| crystal | space group | system | theory | resistivity's change with a tenth of the assumed scattering rate [%] | paramagnet's power factor at 600 K by DMFT [μW/(cm K²)] | paramagnet's electronic thermal conductivity at 600 K by DMFT [W/(m K)] |
|---|---|---|---|---|---|---|
| As2 Cr1 Fe1 | Pnnm, #58 | j: 1.3, double counting: fixed, bands: r2scan, kelvin: 600 | r²SCAN+DMFT at 600 K with J = 1.3 eV and a fixed double counting | 1 | 0.5 | 8.2 |
| Fe2 Ga1 Ni5 | Fmmm, #69 | - | r²SCAN+DMFT at 600 K with a fixed double counting | 7 | 0.2 | 15.2 |
| B1 Co1 Mn2 | Pnma, #62 | double counting: fixed, bands: r2scan, kelvin: 600 | r²SCAN+DMFT at 600 K with a fixed double counting | 18 | 0.0 | 12.3 |